{"compound": "calcium sulfate", "space_group": "#174", "method": "r2SCAN", "unit cell volume (6 atoms) [Å³]": 73.08}
{"compound": "cobalt phosphosulfide", "space_group": "#31", "method": "HSE06", "volume of the conventional unit cell [Å³]": 79.98, "number of atoms in the cell": 6}
{"compound": "Be2CsF8Zn", "space_group": "#148", "method": "r2SCAN", "volume of the unit cell (hexagonal axes, Z = 3) [Å³]": 517.3}
{"compound": "Ge2Ru", "space_group": "#140", "method": "r2SCAN", "unit cell volume [Å³]": 186.2, "number of atoms in the cell": 12}
{"compound": "F6Pb2Zn", "space_group": "#139", "method": "r2SCAN", "volume of the conventional unit cell (18 atoms) [Å³]": 247.5}
{"compound": "TlV4O8", "space_group": "Cm", "method": "r²SCAN+U", "unit cell volume (26 atoms) [Å³]": 296.4}
{"compound": "antiperovskite AlCe3N", "space_group": "#221", "method": "r2SCAN", "cell volume V [Å³]": 118.6, "number of formula units Z": 1}
{"compound": "Ga3La2Pd4Sb", "space_group": "#115", "method": "r2SCAN", "unit-cell volume (Z = 1) [Å³]": 204.6}
{"compound": "HfMoN2", "space_group": "#187", "method": "PET-OMAD-S (machine-learned potential)", "conventional cell volume [Å³]": 42.11, "number of atoms in the cell": 4}
{"compound": "Lu2Mn3Ru", "space_group": "#194", "method": "r2SCAN", "volume of the unit cell (12 atoms) [Å³]": 211.8, "volume per atom [Å³]": 17.65}
{"compound": "anti-Ruddlesden-Popper Ca4OSb2", "method": "SG4", "volume of the conventional unit cell [Å³]": 349.8, "number of atoms in the cell": 14, "volume per atom [Å³]": 24.98}
{"compound": "AlMnZn2", "space_group": "#123", "method": "r2SCAN", "conventional cell volume [Å³]": 55.36, "number of formula units Z": 1}
{"compound": "CNVZr2", "space_group": "#5", "method": "r²SCAN+SOC", "cell volume (20 atoms) [Å³]": 264.4}
{"compound": "GaAlAs2", "space_group": "P3m1", "method": "CHGNet 0.3.0 (machine-learned potential)", "unit-cell volume [Å³]": 94.72, "number of formula units Z": 1}
{"compound": "CoFe3N4", "space_group": "#25", "method": "r2SCAN", "conventional cell volume [Å³]": 74.57, "number of atoms in the cell": 8, "volume per atom [Å³]": 9.321}
{"compound": "NiPt3Y4", "space_group": "#6", "method": "r2SCAN", "unit-cell volume (8 atoms) [Å³]": 173.2, "volume per atom [Å³]": 21.65}
{"compound": "Au", "space_group": "Fm-3m", "method": "PBEsol", "unit-cell volume [Å³]": 69.09, "number of atoms in the cell": 4}
{"compound": "Pt3SbSnZn3", "space_group": "#25", "method": "PBE", "unit cell volume (8 atoms) [Å³]": 139.6}
{"compound": "CoNi3Fe2", "space_group": "P2/m", "method": "r2SCAN", "unit-cell volume (6 atoms) [Å³]": 66.03, "volume per atom [Å³]": 11.00}
{"compound": "Ti2CN", "space_group": "R-3m", "method": "MACE-MPA-0 (machine-learned potential)", "cell volume V (hexagonal axes) [Å³]": 117.7, "number of atoms in the cell": 12, "volume per atom [Å³]": 9.812}
{"compound": "BaFeTe3", "space_group": "#5", "method": "r2SCAN", "conventional cell volume (Z = 4) [Å³]": 669.8}
{"compound": "GeBiSbTe4", "space_group": "I-4m2", "method": "SevenNet-0 (machine-learned potential)", "unit cell volume [Å³]": 468.3, "number of formula units Z": 2}
{"compound": "Bi3TiZr2", "space_group": "#194", "method": "r2SCAN", "cell volume V (Z = 2) [Å³]": 313.8, "volume per atom [Å³]": 26.15}
{"compound": "Ag2K2Te4Zr", "space_group": "#21", "method": "SCAN+rVV10", "conventional cell volume [Å³]": 589.2, "number of formula units Z": 2}
{"compound": "Rh3SiSn2", "space_group": "#1", "method": "r2SCAN", "conventional cell volume [Å³]": 385.0, "number of formula units Z": 4}
{"compound": "rhombohedral Sb", "space_group": "R-3m", "method": "PBE+D3(BJ)", "unit cell volume (hexagonal axes, 6 atoms) [Å³]": 177.3}
{"compound": "LiMg2", "space_group": "#189", "method": "PET-OMat-S (machine-learned potential)", "cell volume V [Å³]": 129.1, "number of formula units Z": 2}
{"compound": "NiP2Si3", "space_group": "#1", "method": "r2SCAN", "cell volume [Å³]": 188.2, "number of formula units Z": 2}
{"compound": "Al3Pt2", "space_group": "#194", "method": "PBEsol", "volume of the conventional unit cell (Z = 2) [Å³]": 169.5}
{"compound": "Nb5Ti", "space_group": "#12", "method": "HISS", "unit cell volume [Å³]": 213.0, "number of atoms in the cell": 12}
{"compound": "BiRbSr", "space_group": "#194", "method": "r²SCAN+rVV10", "volume of the unit cell [Å³]": 228.4, "number of atoms in the cell": 6}
{"compound": "AuBr2ClK4", "space_group": "#10", "method": "revTPSS", "cell volume V [Å³]": 292.7, "number of atoms in the cell": 8}